Calculated properties

AgZn2 (P63/mmc); DFT-r2SCAN; unit cell volume (Z = 4) 180.2 Å³
cubic perovskite ThTaN3; DFT-HSE06; conventional cell volume (5 atoms) 65.55 Å³
FeTaO4 (Cmcm); DFT-r2SCAN; volume of the conventional unit cell (Z = 4) 311.8 Å³
Cd4 Hg2 S3 Se3 (P3m1); Stillinger-Weber (force field); conventional cell volume 315.8 Å³; number of atoms in the cell 12
Al1 Mo3 Nb2 (Cmmm); DFT-PBEsol; cell volume (Z = 2) 190.7 Å³; volume per atom 15.89 Å³
CsRbNiC2 (P-6m2); HISS+SOC; unit cell volume (Z = 1) 127.8 Å³
Cu1 Mg1 Sc1 (P-62m); optB86b-vdW; unit cell volume (Z = 3) 166.1 Å³
Li1 Mg2 P2 (I4/mmm); rev-vdW-DF2; unit cell volume (Z = 2) 197.4 Å³
As2 Ge2 Sc1 Zr1 (P4mm); PET-MAD-S 1.6 (machine-learned potential); unit cell volume 115.4 Å³; number of formula units Z 1; volume per atom 19.24 Å³
C12H10Cl2HgN2O4 (P-1); rVV10; conventional cell volume (Z = 1) 344.1 Å³; volume per atom 11.10 Å³
Li2CoNiO4 (P-3m1); DFT-PBE; cell volume V (Z = 1) 68.91 Å³
Ge1 Pb3 S2 Se4 Sn2 (Amm2); DFT-PBEsol; cell volume 621.5 Å³; number of atoms in the cell 24
Na8 O6 Sn1 (R-3); DFT-r2SCAN; cell volume V (hexagonal axes) 567.0 Å³; number of atoms in the cell 45; volume per atom 12.60 Å³
Co4 Zn1 (I4/m); PET-OMat-S (machine-learned potential); unit-cell volume (Z = 2) 113.5 Å³; volume per atom 11.35 Å³
Mo3 Pd1 Se8 (R-3); DFT-PBEsol; cell volume V (hexagonal axes, Z = 3) 691.8 Å³
Ca1 Sn2 (Cmcm); DFT-r2SCAN; unit cell volume 331.7 Å³; number of formula units Z 4
ThMnFe3P12 (R-3); DFT-r2SCAN; unit cell volume (hexagonal axes, 51 atoms) 717.6 Å³
Al1 Fe1 La2 O6 (Pmmm); rev-vdW-DF2; unit-cell volume 110.2 Å³; number of formula units Z 1
B4 C4 La1 (P-6m2); DFT-PBEsol; conventional cell volume (Z = 1) 115.2 Å³
Ba1 O6 Pd1 Sc2 (Cmcm); r2SCAN+rVV10; conventional cell volume 568.8 Å³; number of formula units Z 4; volume per atom 14.22 Å³
Ag2 Ba2 Pt1 (C2/m); DFT-r2SCAN; unit cell volume 616.8 Å³; number of atoms in the cell 20
Ag2 Al1 In1 S2 Se2 (P1); HISS; volume of the unit cell (8 atoms) 195.3 Å³
CaMn2Pt2 (I4/mmm); DFT-r2SCAN; unit-cell volume 194.0 Å³; number of atoms in the cell 10
Ni3 S8 Zr4 (Cm); DFT-r2SCAN; cell volume (Z = 2) 542.7 Å³